Computed values

CaB4O7 (Pmn21), (210) surface
functional: DFT-r2SCAN
surface energy per unit area: 1.2 J m⁻²

Rb3Mg2H7 (I4/mmm, no. 139)
functional: DFT-r2SCAN
electron effective mass: 0.94 m0

FeGaTeO6 (P-31c, no. 163)
functional: r²SCAN with spin–orbit coupling
MAE density: -0.32 MJ/m³
magnetic anisotropy energy (MAE): -0.19 meV per magnetic atom

CuMnWO6 (P4_2nm, no. 102)
functional: DFT-r2SCAN
site-averaged Cu spin moment (incl. induced contributions): 0.96 Bohr magnetons
site-averaged Mn spin moment (incl. induced contributions): 2.91 Bohr magnetons

LaY3Co2 (C2/m, no. 12)
functional: DFT-r2SCAN
DOS at the Fermi level: 0.74 per eV per atom

TiVWMo3 (P2_1/m, no. 11)
functional: DFT-r2SCAN
DOS at the Fermi level: 0.66 per eV per atom

NaY13Mg4Zr2Re2Rh18 (P4/mmm, no. 123)
functional: DFT-r2SCAN
remark: the magnetic order is undecided
net magnetization: 0.0 μ_B/atom

Li4CoFe3(PO4)4 (Pm, no. 6)
functional: r²SCAN+U
Curie transition temperature: 29 K
magnetic ordering temperature in the mean-field approximation: 44 K
TCW: -45 K
spin wave (SW) bandwidth WSW: 6.8 meV

C4H14Cl2N2O6Zn (C2/c)
functional: r²SCAN+rVV10
average N Bader charge: -1.17 e
average H Bader charge: 0.43 e
average Zn Bader charge: 1.25 e
average C Bader charge: 1.01 e
average O Bader charge: -1.26 e
average Cl Bader charge: -0.69 e

hexagonal MnPtGa (P63/mmc)
functional: rVV10
enthalpy of formation: -0.4 eV per atom

Mg3Cd3In (R3, no. 146)
functional: DFT-r2SCAN
enthalpy of formation: -0.1 eV per atom

olivine-type Mg2SnS4, substitutional Cr impurity at the Sn site (Cr_Sn), in the growth that favours it most
functional: r²SCAN with HSE06 band edges
ΔEf(q = -4) with the Fermi energy at the VBM: 12.69 eV

Tl6TeO12 (R-3)
functional: DFT-r2SCAN
enthalpy of formation: -0.9 eV per atom

Zr2RuPdSb2 (I-42d, no. 122)
functional: DFT-HSE06
theoretical band-gap energy: 1.2 eV

K2AgNiBr6 (I4/m)
functional: r²SCAN+U+rVV10
nearest-neighbour bond length d(Ni–Br): 2.51 Å
nearest-neighbour bond length d(Ag–Br): 2.62 Å
nearest-neighbour bond length d(K–Br): 3.35 Å

Ta2RhRu (P4/mmm, no. 123)
functional: DFT-r2SCAN
enthalpy of formation: -0.4 eV per atom

K3Mo2O7Br (P63/mmc)
functional: DFT-r2SCAN
band gap pressure coefficient: 32.6 meV/GPa
theoretical volumetric deformation potential of the energy gap: -0.90 eV
theoretical aV (lowest direct gap): -0.90 eV
hydrostatic bulk modulus: 27.6 GPa

monolayer PtSSe stacked on monolayer ZrSeS
functional: HSE06 with r²SCAN's spin-orbit shift
theoretical band gap Eg of the bottom layer: 1.376 eV
theoretical band gap Eg of the top layer: 2.111 eV

Ag2InAlTe4 (I-4)
functional: DFT-r2SCAN
Fröhlich-model mass m* of valence-band holes: 0.44 m0
electron Fröhlich mass: 0.11 m0

SrMgPt (P-62m, no. 189)
functional: DFT-r2SCAN
Sr 4d projected DOS at the Fermi level (states/eV per Sr atom): 0.34
Pt 5d projected DOS at the Fermi level (states/eV per Pt atom): 0.11

L10 NbIr, substitutional Ag impurity at the Nb site (Ag_Nb), 1 in 16
functional: optPBE-vdW
DOS within ~0.4 eV of EF: 0.852 states/eV per atom

film of Au(001) on VC(001)
functional: r²SCAN+rVV10
reversible work per unit area to separate the interface into two free surfaces: 1.86 J m⁻²
W_adh (upper limit 2 × metal surface energy): 1.86 J m⁻²
contact angle: 71 degrees
interface distance d_int: 2.27 Å

CdSnF6 (R-3, no. 148), at 300 K
functional: DFT-r2SCAN
median mean free path (MFP) of heat-conducting phonons: 10 nm
κ-weighted median phonon speed: 2.3 km s⁻¹
median phonon lifetime (heat-carrying modes): 4.6 ps

Sc3Se2S2 (C2/m, no. 12)
functional: DFT-r2SCAN
remark: without LO-TO splitting
highest-frequency Γ mode without LO–TO splitting: 316 cm-1

Pb3TiO6 (C2/m), (11-1) surface
functional: band alignment in G0W0 (on r²SCAN's bands)
E_vac − E_VBM at the G0W0 level: 6.15 eV
surface EA (G0W0): 3.91 eV

Zn3SeS2 (Cc), Li on Zn's site, site 4a at 0.02 0.24 0.5, in the growth that favours it most
functional: r²SCAN with HSE06 band edges
midgap formation energy: -0.06 eV

amorphous GeTeSe (atomic ratio Ge:Te:Se = 17:15:68)
functional: r²SCAN+rVV10
remark: a learned potential made the glass; its conductivities tend to be high
minimum thermal conductivity at 300 K (Cahill-Pohl model): 0.24 W m⁻¹ K⁻¹
Cahill-Pohl minimum thermal conductivity at high temperature: 0.24 W m⁻¹ K⁻¹
longitudinal speed of sound: 2.09 km s⁻¹
transverse sound speed cT: 1.12 km s⁻¹

Bi4O4Se3 (Amm2, no. 38)
functional: r²SCAN with spin–orbit coupling
remark: The undoped crystal's own electrons and holes change the coefficient by 10 μV/K or more up to 10¹⁹ per cm³ at 600 K and up to 10¹⁹ at 900 K, and the second set's often at heavier doping and lower temperature too. Those values hang on the gap, and on giving electrons and holes the same relaxation time. r2SCAN usually makes a gap too narrow. HSE06 gives these bands a gap of 0.71 eV
σ/τ (undoped, 300 K): 0.0015 ×10¹⁸ per Ω m s
σ/τ (undoped, 600 K): 0.15 ×10¹⁸ per Ω m s
σ/τ (undoped, 900 K): 0.86 ×10¹⁸ per Ω m s

La3AlC (Pm-3m, no. 221)
functional: DFT-HSE06
DOS within ~0.2 eV of EF: 0.463 states/eV per atom

Co2IrPt2 (R-3m)
functional: DFT-r2SCAN
enthalpy of formation: 0.0 eV per atom

Sr2CrOsO6 (R-3, no. 148), at 300 K
functional: r²SCAN+U
phonon frequency below which 50% of the heat is carried: 96 cm-1
phonon frequency below which 90% of the heat is carried: 302 cm-1

Li6ZnI8 (Fm-3m, no. 225)
functional: r²SCAN+rVV10
mean atomic volume: 28 Å³/atom